Task: estimate the DFT (r2SCAN) result for Hf4GaBi (I422, no. 97).
Answer: theoretical band gap 0.0 eV